Calculated properties

Calculations on La$_3$Ga$_3$Si$_2$ in Cmcm with DFT (r2SCAN) yield an E$_f$ of -0.76 eV atom⁻¹. Calculations on double perovskite La$_2$MgGeO$_6$ with Boltzmann equation in the hybrid HSE06 yield a fraction of the lattice thermal conductivity due to wave-like tunneling at room temperature with the HSE06 hybrid functional of 16.46 %, a κ$_L$ anisotropy (max/min) at room temperature from the HSE06 phonon BTE of 1.38, a HSE06-BTE phonon thermal conductivity at room temperature, minimised over all directions of 2.16 W/mK, a mode-averaged phonon linewidth normalized by frequency at room temperature with the HSE06 hybrid functional of 3.4 % and a HSE06-BTE ⟨κ$_l$⟩ at room temperature of 2.44 W/mK.